Compound, Symmetry, Functional, Electronic heat capacity coefficient γ [mJ/(mol K²)]
VCo2Ga, Pm-3m, PBEsol+DMFT, 25.312
monoclinic Co2Cu5, No. 12, PBEsol+DMFT, 52.948